DFT results

compound  space group  theory  energy of formation [eV/atom]
YMnPd6  P4/mmm  r2SCAN  -0.60
ordered Mg0.2Cd0.4Hg0.4S  R3m  HSE06  -0.69
AgP4N7  Pmn2_1  r2SCAN  -0.34
Al3Ga5C2O8  P1  PBEsol  -1.72
AgCuIn2S4  I-4  PBEsol  -0.48
K2NaNpCl6  P21/c  r²SCAN+U  -2.30
KHgTlTe  F-43m  PBEsol  -0.44
MgZn2Cl6  I2_12_12_1  r²SCAN+rVV10  -1.65